[r2SCAN+rVV10] L12 ThRh3(100)/cubic SrO(100) (remark: this method failed a lab check: work of separation): work of separation = 1.47 J/m²
[SevenNet-l3i5+D3(BJ) (machine-learned potential)] ScAsO4 [P2/c]: bulk modulus = 183 GPa
[r2SCAN shifted to the HSE06 gap] Ho3AuO6 [P-1, No. 2] (remark: 4f levels left out): onset of direct absorption at 1 per μm = 3.69 eV, calculated onset above band gap = 0.14 eV, onset of direct absorption at 10 per μm = 4.24 eV, direct absorption at 589 nm = 0.00 per μm, efficiency of an ideal solar cell 0.5 μm thick by direct absorption = 0.6 %
[r2SCAN+rVV10 with HSE06 band edges] bilayer with WSe2 on top of MoSSe (remark: this method failed a lab check: barrier for holes): hole barrier from the lower sheet into the upper = -0.340 eV
[DD-RSH-CAM] GaAs, Pt(Ga): transition level above valence band (+1/0) = 0.49 eV, transition level below conduction band (+1/0) = 1.04 eV, transition level above valence band (0/-1) = 0.79 eV, transition level below conduction band (0/-1) = 0.74 eV, transition level above valence band (-1/-2) = 1.28 eV, transition level below conduction band (-1/-2) = 0.24 eV
[r2SCAN meta-GGA] LuTaC2 [R-3m, No. 166]: magnetic moment = 0.00 μB/atom
[HSE06 hybrid DFT] C7H2ClF3O2 [P21/c, No. 14]: calculated band gap = 3.94 eV
[r2SCAN+rVV10] Tl2LaBiSe4 [P2/m, No. 10]: energy above hull = 8 meV/atom, cohesive energy = 3.85 eV/atom, density = 7.27 g/cm³, formation energy with spin-orbit coupling = -0.995 eV/atom
[DFT (PBEsol)] Ti3InS6 [R-3, No. 148], Sc(In), sublattice concentration 1/4: substitution energy = -3.06 eV
[r2SCAN meta-GGA] SnAs2O7 [P21/c, No. 14]: field gradient Vzz (Sn) = 2.05 ×10²¹ V/m², field gradient's asymmetry (Sn) = 0.31
[HSE06 hybrid DFT] ordered Al2Sn0.5Si0.5Se [I-4, No. 82]: calculated band gap = 1.50 eV
[AMSET without the carriers' screening of phonons (r2SCAN's bands fitted to HSE06's, with spin-orbit coupling)] half-Heusler ZrCoSb [F-43m, No. 216]: share of polar phonons in the pure crystal's scattering of holes at 600 K = 91 %, ratio of the best axis's peak power factor with holes at 600 K by AMSET to the worst axis's at that doping = 1.0, peak power factor with holes at 600 K by AMSET along the best axis = 88.4 μW/(cm K²), conductivity with 10¹⁹ holes per cm³ at 600 K by AMSET = 27 S/cm, mobility with 10¹⁹ holes per cm³ at 600 K by AMSET = 17 cm²/(V s)